First-principles data

Crystal	Space group	Method	Remark	Result
CdMg3Te4	P-43m	r²SCAN-L	-	unit cell volume 270.5 Å³; number of formula units Z 1
Na2Se3 (sodium triselenide)	Cmc21	r²SCAN+rVV10	-	unit cell volume (Z = 4) 482.0 Å³
Ru5Cr8	R-3m	DFT-r2SCAN	-	unit cell volume (hexagonal axes, Z = 3) 483.8 Å³
SmNaS2	R-3m	r²SCAN+rVV10	-	unit cell volume (hexagonal axes) 280.0 Å³; number of atoms in the cell 12; volume per atom 23.33 Å³
BiInCdMg	Pmmm	vdW-DF-C09	-	unit cell volume 100.7 Å³; number of formula units Z 1; volume per atom 25.17 Å³
KNaNb2O6	R3m	DFT-PBEsol	-	unit cell volume (hexagonal axes) 377.7 Å³; number of atoms in the cell 30; volume per atom 12.59 Å³
Fe2CrBr6	Pnnm	r²SCAN+U+rVV10	-	unit cell volume (18 atoms) 450.7 Å³
Pd2SrP4	I4/mmm	optB88-vdW	-	unit cell volume (14 atoms) 277.8 Å³
In2CuNi	P4/mmm	SevenNet-0 (machine-learned potential)	-	unit cell volume 65.35 Å³; number of formula units Z 1; volume per atom 16.34 Å³
AlGaZnO4	Imma	DFT-r2SCAN	-	unit cell volume (28 atoms) 276.4 Å³
Ga3NPAs	P3m1	DFT-PBEsol	-	unit cell volume (Z = 1) 107.3 Å³; volume per atom 17.88 Å³
Co3W2	Fdd2	EAM (force field)	doubtful: it relaxed to a cell whose proportions differ from the given one's by over 8%	unit cell volume (40 atoms) 515.1 Å³
SrAgMnF6	C2/c	PBE+U	-	unit cell volume (36 atoms) 592.6 Å³
SrSb3	C2/m	HISS	-	unit cell volume (Z = 4) 541.7 Å³
Mg4Zr4PdAu3In4	P-43m	DFT-r2SCAN	-	unit cell volume 319.7 Å³; number of atoms in the cell 16
ordered Hf0.5Zr0.5Se2	I41/a	DFT-PBEsol	-	unit cell volume 558.2 Å³; number of atoms in the cell 24